DFT results

We ran r2SCAN + spin-orbit coupling on electrons in ZnGeN₂ (I4̄2d) and found that its Seebeck coefficient at 600 K (doping 1e+18 per cm³) is -373 μV/K, its Seebeck coefficient at 600 K (doping 1e+19 per cm³) is -186 μV/K and its Seebeck coefficient at 600 K (doping 1e+20 per cm³) is -59 μV/K. We ran r²SCAN on Sr₂MgRhZn₆ intermetallic (R3̄m) and found that its resistivity times mean free path along worst axis is 35.6 ×10⁻¹⁶ Ω m². We ran GGA-PBEsol on MgInGaTe4 (I-4) and found that its lattice constant a is 6.130 Å, its lattice constant c is 12.17 Å, its density is 5.223 g/cm³ and its mean distance to the nearest neighbour is 2.685 Å. When Bi₃InO₆ (bismuth indium oxide) (R3̄) is calculated with r²SCAN, the gap slope with pressure is -43.3 meV/GPa, the calculated gap slope with log volume is 3.02 eV, the calculated least direct gap slope with log volume is 2.61 eV and the hydrostatic bulk modulus is 69.8 GPa. We ran GGA-PBEsol on La₄S₂TeSeH₄ (C2/m) (-1.5% (010) biaxial strain) and found that its energy relative to the unstrained cell is 4.321 meV/atom and its mean in-plane stress, positive in tension is -2.503 GPa. We ran HSE on Mg2ScSbO6 (R3) and found that its calculated band gap is 5.71 eV. When cubic Rh(110) on top of cubic VIr₃(110), coincidence cell 2 is calculated with r2SCAN+rVV10, the work of separation is 6.77 J/m², the shortest distance across is 2.64 Å and the contact potential is 0.221 eV. When YMnRu intermetallic (Imma) is calculated with r²SCAN, the mean Bader basin volume (Y) is 15.2 Å³, the mean Bader basin volume (Mn) is 16.0 Å³ and the mean Bader basin volume (Ru) is 22.9 Å³. When a neutral Cr vacancy in Ba3Cr2O8 (C2) (Cr-rich) is calculated with r2SCAN+U, the change of net moment is -6 μB. When Ca₂AgSn₂ intermetallic (C2/m) is calculated with r²SCAN, the elastic constant (C44) is 30.0 GPa, the elastic constant (C55) is 35.0 GPa, the elastic constant (C66) is 28.2 GPa, the elastic constant (C15) is 5.7 GPa, the elastic constant (C25) is 5.2 GPa and the elastic constant (C35) is 2.6 GPa. We ran r2SCAN + spin-orbit coupling on BaGeB2Se6 (P1) and found that its valence spin splitting is 6 meV, its valence spin splitting coefficient α is 0.15 eV Å and its conduction spin splitting is 27 meV. When Zn₄Al₅ intermetallic (I4/mmm) is calculated with r²SCAN, the mean Bader charge (Zn) is -0.37 e and the mean Bader charge (Al) is 0.30 e. When the 193Ir Mössbauer spectrum of TaIrSe₄ (tantalum iridium selenide) (Cm) is calculated with r2SCAN+rVV10, the isomer shift against Ir metal (Ir) is -0.62 mm/s. We ran r²SCAN on RbNd₂CuS₄ (rubidium neodymium copper sulfide) (Cmcm) and found that its mean phonon frequency (Rb) is 80 cm-1, its mean phonon frequency (Nd) is 110 cm-1, its mean phonon frequency (Cu) is 107 cm-1 and its mean phonon frequency (S) is 223 cm-1. We ran r²SCAN on Hf₂PtAg₃ intermetallic (P4mm) and found that its states at the Fermi level is 0.27 per eV per atom. When substitutional Ga on the Si site at the type-A CoSi₂/Si(111) interface (1.95×10¹⁴ cm⁻²) is calculated with r²SCAN (remark: the contact is strongly strained; an idealized interface; this method failed its lab check), the segregation energy (from the interior of Si) is -0.72 eV, the segregation energy (from the interior of CoSi2) is -0.64 eV and the partition energy (inside CoSi2 less inside Si) is -0.08 eV. When Y₂Co₁₇C (yttrium cobalt carbide) (C2/m) is calculated with r²SCAN, the nearest neighbours (Co–C) is 1.86 Å, the nearest neighbours (Co–Co) is 2.29 Å and the nearest neighbours (Y–C) is 2.45 Å. When MgHf₆In intermetallic (P4/mmm) is calculated with r²SCAN, the permittivity at 633 nm (ε1) is -3.1 and the permittivity at 633 nm (ε2) is 23. We ran r²SCAN on CuLaAsP (I4/mmm) and found that its mean Bader basin volume (La) is 21.0 Å³, its mean Bader basin volume (Cu) is 12.2 Å³, its mean Bader basin volume (As) is 24.1 Å³ and its mean Bader basin volume (P) is 22.0 Å³. We ran r²SCAN on Sc6WBi2 (P-62m) and found that its states at Fermi level with spin-orbit coupling is 0.35 per eV per atom. We ran r2SCAN+rVV10 on Al₃Ga₃TeSe₂S₃ (P31m) and found that its calculated smallest direct gap is 1.975 eV. We ran r2SCAN+rVV10 on BaPdSnBi (Cmcm) and found that its elastic constant (C11) is 82.8 GPa, its elastic constant (C12) is 37.3 GPa, its elastic constant (C13) is 30.7 GPa, its elastic constant (C22) is 92.6 GPa, its elastic constant (C23) is 52.2 GPa and its elastic constant (C33) is 103 GPa. When In₂SbN (P4̄m2) is calculated with HSE (remark: doubtful: it includes the strain energy of another functional's geometry), the energy of mixing from InSb and InN in the F-43m structure is 399.1 meV/atom. When Gd₅Y₁₁O₂₄ (gadolinium yttrium oxide) (P1) is calculated with r2SCAN and HSE06, the largest shear thickness coupling k2 is 0.0 %, the largest clamped film e31f is 0.01 C/m² and the largest harvesting figure is 0 GPa.